First-principles data

rev-vdW-DF2 predicts that AgGaP2Se4S2 (space group C2) has a unit cell volume of 455.5 Å³ and a number of atoms in the cell of 20.
r2SCAN+rVV10 predicts that NaReO3 (space group Pm-3m) has a unit cell volume (5 atoms) of 56.30 Å³.
r2SCAN+SOC gives In2AlNP2 (space group I-4m2) a unit cell volume (12 atoms) of 243.4 Å³ and a volume per atom of 20.29 Å³.
PBEsol predicts that cubic Rh2Sb (rhodium antimonide) (space group #225) has a unit cell volume (12 atoms) of 212.1 Å³.
r2SCAN gives tetragonal RbOsOF4 (space group #83) a unit cell volume of 121.2 Å³ and a number of atoms in the cell of 7.
PBEsol predicts that Mg8Sb3AsN2 (space group Amm2) has a unit cell volume of 520.9 Å³ and a number of formula units Z of 2.
PBE+D3(BJ) gives rock-salt AlAs (space group Fm-3m) a unit cell volume of 144.2 Å³ and a number of formula units Z of 4.
PBEsol gives trigonal VTi2SiC4 (space group #156) a unit cell volume (Z = 1) of 93.94 Å³.
PET-MAD-S 1.6 (machine-learned potential) predicts that rhombohedral YNbC2 (yttrium niobium carbide) (space group #166) has a unit cell volume (hexagonal axes) of 161.2 Å³ and a number of formula units Z of 3.
PBEsol predicts that monoclinic intermetallic V9Ir (space group #12) has a unit cell volume of 259.1 Å³ and a number of atoms in the cell of 20.
HSE06 gives hexagonal WNiP (tungsten nickel phosphide) (space group #189) a unit cell volume of 108.7 Å³ and a number of formula units Z of 3.
PET-MAD-S 1.6 (machine-learned potential) predicts that orthorhombic intermetallic WRuAl2 (space group #63) has a unit cell volume of 231.5 Å³ and a number of atoms in the cell of 16.
r2SCAN predicts that tetragonal intermetallic Pt2NiGa (space group #139) has a unit cell volume (Z = 2) of 110.5 Å³.
GFN1-xTB (tight binding) gives Al2AsP (space group P-4m2) a unit cell volume of 85.74 Å³ and a number of atoms in the cell of 4.
SevenNet-0 (machine-learned potential) predicts that monoclinic YSc2In3Te6 (yttrium scandium indium telluride) (space group #12) has a unit cell volume of 783.7 Å³, a number of formula units Z of 2 and a volume per atom of 32.65 Å³.
r2SCAN predicts that hexagonal SrAgP (strontium silver phosphide) (space group #194) has a unit cell volume of 139.9 Å³, a number of atoms in the cell of 6 and a volume per atom of 23.32 Å³.
rVV10 predicts that triclinic BiPbF7 (bismuth lead fluoride) (space group #2) has a unit cell volume (Z = 2) of 285.9 Å³.
HSE06 gives orthorhombic CaLaAlO4 (calcium lanthanum aluminum oxide) (space group #63) a unit cell volume (Z = 4) of 336.3 Å³.
PBEsol predicts that trigonal SnSi2C3 (space group #156) has a unit cell volume of 74.98 Å³, a number of atoms in the cell of 6 and a volume per atom of 12.50 Å³.
r2SCAN gives rhombohedral YBiMg2O6 (yttrium bismuth magnesium oxide) (space group #146) a unit cell volume (hexagonal axes) of 365.7 Å³, a number of formula units Z of 3 and a volume per atom of 12.19 Å³.
LDA gives monoclinic TiMoTe4 (titanium molybdenum telluride) (space group #11) a unit cell volume of 299.4 Å³, a number of atoms in the cell of 12 and a volume per atom of 24.95 Å³.
r2SCAN predicts that CsCl-type LiHg has a unit cell volume (2 atoms) of 35.62 Å³.
r2SCAN+rVV10 predicts that tetragonal BaCoS2 (space group P4/nmm) has a unit cell volume (8 atoms) of 176.6 Å³.
HISS predicts that orthorhombic intermetallic MoPd3 (space group #59) has a unit cell volume of 116.5 Å³ and a number of atoms in the cell of 8.